Computed values

When the copper beryllium boride CuBe2B (space group Pnma) is calculated with r²SCAN, the modulus of elasticity in shear is 123 GPa and the modulus of elasticity is 297 GPa.

When a 2D slab of hafnium molybdenum tin selenide HfMoSn2Se8 (space group C2/m) (1L nanosheet) is calculated with r²SCAN+rVV10 (remark: not the ground state), the work function Φ is 6.03 eV.

We ran r²SCAN on ordered PbSe0.5Te0.5 (space group Pmm2) and found that its lattice parameter a is 4.490 Å, its lattice constant b is 6.363 Å and its lattice parameter c is 4.587 Å.

When Ru(0001) on a Rb2PtCl6(111) substrate is calculated with r²SCAN+rVV10 (remark: this method failed a lab check: work of separation), the interface separation energy is 1.02 J m⁻².

We ran r²SCAN+rVV10 on MnTeSe4 (space group P2/m) and found that its ⟨V_Bader⟩(Mn) is 10.8 Å^3, its ⟨V_Bader⟩(Te) is 21.5 Å^3 and its ⟨V_Bader⟩(Se) is 27.9 Å^3.

Experiment gives Ba3MgTa2O9 (P-3m1) a static permittivity of 25 (ceramic, at 10.5 GHz). We ran HSEsol on the barium magnesium tantalum oxide Ba3MgTa2O9 (space group P-3m1) and found that its static dielectric constant κ is 26.6.

We ran r²SCAN on a (10-11)-oriented intermetallic Co2AgSn4 surface (space group R-3m) (d_slab = 10.7 Å) and found that its work function Φ is 4.43 eV.

When intermetallic BaPtAl (space group P4/nmm) is calculated with r²SCAN+rVV10, the interband imaginary permittivity ε″ at 3 eV is 7.9 and the interband imaginary permittivity ε″ at 5 eV is 4.8.

When the InxGa1−xN (x = 0.125)/GaN interface grown on Al0.375Ga0.625N(10−10) is calculated with HSE06 with spin–orbit coupling, the conduction band step from In0.125Ga0.875N to GaN is 0.352 eV, the calculated bandgap of In0.125Ga0.875N is 2.86 eV and the calculated bandgap of GaN is 3.35 eV.

We ran r²SCAN on intermetallic CaLa2Ir (space group R3m) and found that its d ln M/d ln V is -2.47.

When intermetallic Pd7Au2 (space group C2/m) is calculated with r²SCAN, the cell volume per atom is 15.5 Å3/atom.

We ran r²SCAN on the (131) surface of YNiSi2 (space group Cmcm) (ending in Ni over Si) and found that its mean in-plane tensile surface stress is 1.2 N/m.

When the magnesium tin nitride MgSnN2 (space group I-42d) (under uniaxial strain of +2% in the [100] direction) is calculated with PBEsol on HSE06 bands with spin–orbit coupling (remark: doubtful), the p-type carrier mobility at 300 K (orientational average) is 37.85 cm²/(V s), the hole mobility parallel to the applied stress at 300 K is 32.31 cm²/(V s) and the mean hole mobility transverse to the applied stress at 300 K is 40.62 cm²/(V s).

We ran PET-OMat-S (machine-learned potential) on MnIn2 (space group P4/mmm) (remark: without LO-TO splitting) and found that its maximum zone-center phonon frequency (no LO-TO splitting) is 242 1/cm.

When Cs2CuAuBr2Cl4 (space group I4/mmm) is calculated with r²SCAN+rVV10 shifted to the HSE06 gap, the refractive index at 589 nm (E ⊥ c) is 1.06 and the refractive index for 589 nm light polarised parallel to the c-axis is 2.13.

When Zr2AuZn3 (space group R-3m) is calculated with GGA-PBEsol, the formation energy from the elements is -0.36 eV per atom.

When AsO2 (space group Pnma) is calculated with r²SCAN and r²SCAN+rVV10, the high-frequency dielectric constant ε∞ is 3.51, the vibrational part of the static dielectric constant is 6.06, the refractive index (RI) is 1.87, the refractive index anisotropy (Δn) is 0.111, the electronic zero-frequency reflectivity R(0) is 0.092 and the electronic contribution to the polarizability is 4.37 Å³ per formula unit.

We ran r²SCAN+rVV10 on Sn2P2S6 (space group R-3) and found that its hydrostatic pressure coefficient of the energy gap is -70.4 meV/GPa, its calculated volumetric deformation potential of the energy gap is 1.44 eV, its calculated volume deformation potential of the minimum direct band gap is 3.35 eV and its hydrostatic bulk modulus is 20.5 GPa.

We ran r²SCAN on intermetallic Sr2RhIr (space group Amm2) and found that its D(EF) is 0.48 per eV per atom.

We ran r²SCAN on intermetallic Ti2MoNi (space group P4/mmm) and found that its unscreened intraband plasma energy is 4.97 eV, its lowest bare plasma energy over all polarisations is 4.33 eV, its position of the lowest plasmon resonance is 15.51 eV, its fraction of incident sunlight absorbed by an opaque specimen is 37 %, its T_lum (film thickness 10 nm) is 12 % and its spectral extent of optical hyperbolicity is 0.00 eV.

We ran r²SCAN on intermetallic Ag8Au2Sn (space group C2/m) (remark: metallic, and in good metals electrons carry most of the heat) and found that its bulk/shear modulus ratio is 4.18, its speed of sound (longitudinal) is 3.44 km s⁻¹, its transverse sound velocity is 1.47 km s⁻¹, its vm is 1.66 km s⁻¹, its Debye temperature TD is 189 K and its minimum lattice thermal conductivity is 0.52 W/mK.

When the (10-17) facet of scandium indium telluride ScInTe2 (space group R-3m) is calculated with r²SCAN+rVV10, the specific surface energy is 0.40 J m⁻².

When intermetallic Ti6PdSn2 (space group P-62m) is calculated with GGA-PBEsol, the lowest q = 0 optical phonon frequency ν_opt (minus sign if imaginary) is 101.2 1/cm.

We ran r²SCAN+rVV10 on CuC10N3H9Cl2 (space group C2) and found that its second-order elastic constant C46 is 3.3 GPa.